1. BaAuIn (P-62m): r2SCAN N(E<sub>F</sub>) including spin-orbit coupling 0.62 per eV per atom
2. Y10Si6B (P-31m): r2SCAN unscreened plasma frequency 1.41 eV, Fermi velocity v<sub>F</sub> (rms) 1.97 ×10⁵ m/s, figure of merit ρ<sub>0λ</sub> 54.6 ×10⁻¹⁶ Ω m², minimum plasma frequency 1.19 eV, maximum plasma energy ħω_p 1.78 eV, best-axis ρλ 35.7 ×10⁻¹⁶ Ω m²
3. AlNi<sub>8</sub>Y<sub>3</sub> (#160): r2SCAN Fermi-level DOS projected onto Y 4d orbitals (per eV per Y atom) 0.43, Fermi-level DOS projected onto Ni 3d orbitals (per eV per Ni atom) 0.68, Fermi-level DOS projected onto Al 3p orbitals (per eV per Al atom) 0.58
4. La<sub>3</sub>RhZn (#12): r2SCAN real part of the dielectric constant at a wavelength of 633 nm -5.8, imaginary dielectric function ε<sub>2</sub>(633 nm) 20
5. Ge<sub>3</sub>Y<sub>5</sub> (#193), (10-12)-oriented surface: r2SCAN surface energy 1.16 J m-2
6. bismuth metasilicate (#36), O<sub>i</sub> center, in the growth that favours it most: r²SCAN with HSE06 band edges (remark: further charges may be stable) ΔE<sub>f</sub>(q = +2) with the Fermi energy at the VBM 1.33 eV, ΔE<sub>f</sub>(q = 0) with the Fermi energy at the VBM 2.65 eV, ΔE<sub>f</sub>(q = -1) with the Fermi energy at the VBM 4.26 eV, ΔE<sub>f</sub>(q = -2) with the Fermi energy at the VBM 5.96 eV
7. Cu<sub>2</sub>Ga<sub>2</sub>STe<sub>3</sub> (#5), +5.4% shear strain between [100] and [010]: MS1 calculated band gap 0.45 eV
8. C<sub>4</sub>H<sub>14</sub>CdCl<sub>4</sub>N<sub>2</sub> (#14), (0 0 1)-oriented surface, HCl-terminated, with H beneath: r²SCAN+rVV10 surface energy 0.25 J m-2